Computed values

Be7B2C3 [R3m] was studied in DFT (PBE), where its ρ equals 2.47 g/cm³, its formation energy ΔE_cp relative to the most competing phases equals 38 meV atom⁻¹ and its atomization energy per atom equals 5.32 eV/atom.
Within DFT (r2SCAN), Cs2AgMnF6 [I4/mmm] is found to have a ρ of 5.17 g/cm³, a formation energy ΔE_cp relative to the most competing phases of 51 meV atom⁻¹ and an atomization energy per atom of 3.94 eV/atom.
KInMo2O8 [P-3m1] was studied in DFT (r2SCAN), where its calculated E_gap equals 4.60 eV.
Within DFT (r2SCAN), La2SbAs2 [P4/nmm] is found to have a V/N of 28.4 A^3/atom.
Within HSE03, WSnS4 [P-6m2] is found to have a calculated lowest direct bandgap of 1.454 eV.
Within DFT (r2SCAN), C54 titanium disilicide is found to have a formation energy from the elements of -0.52 eV/atom. In the lab, it shows a formation enthalpy of -42.9 kcal/mol, or -0.62 eV/atom (orthorhombic).
Within hybrid DFT (HSE06), Ga3O3(PO4) [R3m] is found to have a calculated lowest direct bandgap of 5.43 eV.
RhZnGa2 [P42/mnm] was studied in DFT (r2SCAN), where its ρ equals 7.42 g/cm³, its formation energy ΔE_cp relative to the most competing phases equals 4 meV atom⁻¹, its atomization energy per atom equals 3.57 eV/atom and its Fermi-level density of states equals 0.20 per eV per atom.
Within r2SCAN+rVV10, Rb2ZrBr6 [Fm-3m] is found to have a ρ of 4.14 g/cm³, a formation energy ΔE_cp relative to the most competing phases of -78 meV atom⁻¹ and an atomization energy per atom of 3.70 eV/atom.
Within SCAN, NaCl-type sodium bromide (-1.5% (110) biaxial strain, out-of-plane dimension fixed) is found to have an average electron effective mass of 0.32 m0.
A sheet of Sn2PtS3Se3 [Cm] (2 layers) was studied in rVV10, where its cleavage energy equals 0.42 J/m^2.
Ba3FeN3 [P63/m] ((0001) in-plane biaxial strain of -4.5%) was studied in r2SCAN+rVV10, where its calculated lowest direct bandgap equals 0.316 eV.
ordered Nb0.5Ta0.5Co3 [P-6m2] was studied in DFT (r2SCAN), where its calculated E_gap equals 0.00 eV.
GeSSe [P3m1] (-1% uniaxial strain along [0001]) was studied in r2SCAN+D3(BJ), where its mean transverse strain ε_trans equals 0.084 %.
LiZnGe [P63mc] was studied in PBE+D3(BJ), where its formation energy from the elements equals -0.22 eV/atom.
Within r2SCAN+U, NaMn2CrO6 [P63/mcm] is found to have a ρ of 3.75 g/cm³.